Computed values

[r2SCAN+rVV10] BaMn4Se8 (R-3m): average partial charge on barium by Bader partitioning = 1.51 e, average partial charge on manganese by Bader partitioning = 1.19 e, average partial charge on selenium by Bader partitioning = -0.79 e
[r2SCAN] Sr3Ag2In9 (Immm): average partial charge on strontium by Bader partitioning = 1.35 e, average partial charge on silver by Bader partitioning = -0.44 e, average partial charge on indium by Bader partitioning = -0.35 e
[r2SCAN] SrLa2YCo (P4/mmm): average partial charge on strontium by Bader partitioning = 0.89 e, average partial charge on lanthanum by Bader partitioning = 0.46 e, average partial charge on yttrium by Bader partitioning = 0.43 e, average partial charge on cobalt by Bader partitioning = -2.19 e
[r2SCAN] Pd2IrTe2 (Ibam): average partial charge on palladium by Bader partitioning = -0.11 e, average partial charge on iridium by Bader partitioning = -0.43 e, average partial charge on tellurium by Bader partitioning = 0.32 e